First-principles data

ordered CaMg₀.₅Zn₄.₅ (R3̄m, No. 166) | r2SCAN | electric field gradient (EFG) V_zz at calcium nuclei: 0.25 ×10²¹ V/m² | EFG asymmetry parameter η at the Ca site: 0.00 | magnitude of C_Q(Ca): 0.247 MHz | highest NQR transition frequency for Ca: 0.053 MHz | electric field gradient (EFG) V_zz at magnesium nuclei: 0.17 ×10²¹ V/m² | EFG asymmetry parameter η at the Mg site: 0.00